First-principles data

Measurements on unstrained AlN (wurtzite, P63mc) find a band gap of 6.2 eV (298 K).
Task: estimate the WC result for AlN (space group P42/mnm) (-2% biaxial strain in the (110) plane).
Answer: calculated band gap 3.99 eV

Q: What does HSE06 give for a (010)-oriented surface of calcium tantalum nitride Ca2TaN3 (space group #36) (N termination above Ca2Ta, from the bulk band edges)?
A: The surface ionization energy is 4.23 eV.

Task: estimate the r2SCAN result for Sm5Pt2Te2 (space group Cmce).
Answer: bulk modulus 66 GPa

Task: estimate the r2SCAN result for intermetallic ZrNb3Fe8 (space group #160).
Answer: shear modulus 90.8 GPa, Young's modulus 229 GPa, Poisson ratio 0.26, density 8.08 g/cm³, hydrostatic bulk modulus 160 GPa and universal anisotropy index 0.07